Simulation summary

CoZr$_{6}$As$_{2}$ in P$\bar{6}$2m | r²SCAN | magnitude of e²qQ/h at the As site: 10.1 MHz | highest nuclear quadrupole resonance frequency of arsenic: 5.06 MHz
MgZrWO6 in P42nm | r²SCAN | magnitude of e²qQ/h at the Zr site: 22.7 MHz | highest nuclear quadrupole resonance frequency of zirconium: 6.73 MHz | EFG V$_{zz}$ (W): -10.8 ×10²¹ V/m² | asymmetry parameter η of the W EFG tensor: 0.47
CrGa$_{2}$SbO$_{8}$ in Cmmm | r2SCAN+U | magnitude of e²qQ/h at the Cr site: 12.6 MHz | highest nuclear quadrupole resonance frequency of chromium: 6.28 MHz | EFG V$_{zz}$ (Sb): 10.3 ×10²¹ V/m² | asymmetry parameter η of the Sb EFG tensor: 0.94 | magnitude of e²qQ/h at the Sb site: 135 MHz | highest nuclear quadrupole resonance frequency of antimony: 36.1 MHz
VNbO$_{4}$ in P2$_{1}$/c | r2SCAN+U | magnitude of e²qQ/h at the V site: 9.25 MHz | highest nuclear quadrupole resonance frequency of vanadium: 1.97 MHz
Li4ZrNbTe2O12 in P1 | r²SCAN | magnitude of e²qQ/h at the Nb site: 54.1 MHz | highest nuclear quadrupole resonance frequency of niobium: 9.02 MHz
TiLaSb$_{2}$ in P4/nmm | r2SCAN+rVV10 | magnitude of e²qQ/h at the Ti site: 0.422 MHz | highest nuclear quadrupole resonance frequency of titanium: 0.090 MHz
HfAu2Zn3 in P6/mmm | r²SCAN | magnitude of e²qQ/h at the Zn site: 9.24 MHz | highest nuclear quadrupole resonance frequency of zinc: 2.65 MHz
LiInSnO4 in Imma | r²SCAN | magnitude of e²qQ/h at the In site: 131 MHz | highest nuclear quadrupole resonance frequency of indium: 20.3 MHz | EFG V$_{zz}$ (Sn): -6.46 ×10²¹ V/m² | asymmetry parameter η of the Sn EFG tensor: 0.97
Ba2CuZn in P63/mmc | r2SCAN+rVV10 | magnitude of e²qQ/h at the Cu site: 26.2 MHz | highest nuclear quadrupole resonance frequency of copper: 13.1 MHz | EFG V$_{zz}$ (Zn): 5.37 ×10²¹ V/m² | asymmetry parameter η of the Zn EFG tensor: 0.00 | magnitude of e²qQ/h at the Zn site: 15.8 MHz | highest nuclear quadrupole resonance frequency of zinc: 4.75 MHz
Mn$_{2}$LaSi$_{3}$ in Cmcm | r²SCAN | magnitude of e²qQ/h at the Mn site: 34.0 MHz | highest nuclear quadrupole resonance frequency of manganese: 9.82 MHz
Al$_{2}$Ga$_{6}$Mg in C2/c | r²SCAN | magnitude of e²qQ/h at the Al site: 7.84 MHz | highest nuclear quadrupole resonance frequency of aluminum: 2.27 MHz
Zn$_{2}$CuAsO$_{6}$ in C2/c | r²SCAN | magnitude of e²qQ/h at the Zn site: 9.78 MHz | highest nuclear quadrupole resonance frequency of zinc: 2.83 MHz | EFG V$_{zz}$ (As): 6.13 ×10²¹ V/m² | asymmetry parameter η of the As EFG tensor: 0.07 | magnitude of e²qQ/h at the As site: 46.1 MHz | highest nuclear quadrupole resonance frequency of arsenic: 23.1 MHz